Task: estimate the HSE06 result for Ag2Cu4F9 [C2/c].
Answer: calculated energy gap for one spin direction 3.49 eV

Task: estimate the HSE06 result for La4Ti9Si4O30 [C2/m].
Answer: calculated energy gap for one spin direction 4.66 eV

Q: What does HSE06 give for Nb2SbO6 [C2/c]?
A: The calculated energy gap for one spin direction is 4.01 eV.

Q: What does HSE06 give for RbEu4F10 [I4/mmm]?
A: The calculated energy gap for one spin direction is 8.23 eV.

Task: estimate the HSE06 result for Cu2MnS3 [Fdd2].
Answer: calculated energy gap for one spin direction 3.01 eV

Q: What does HSE06 give for nickel antimony sulfide [Pmn21]?
A: The calculated energy gap for one spin direction is 0.88 eV.

Task: estimate the HSE06 result for Cs2CrBr2Cl4 [Fmmm].
Answer: calculated energy gap for one spin direction 4.83 eV

Task: estimate the HSE06 result for Ni2P5O15 [P2/c].
Answer: calculated energy gap for one spin direction 7.55 eV

Task: estimate the HSE06 result for AgCuPd2F8 [P-1].
Answer: calculated energy gap for one spin direction 2.04 eV

Q: What does HSE06 give for Ca2NiFeO6 [C2/m]?
A: The calculated energy gap for one spin direction is 2.43 eV.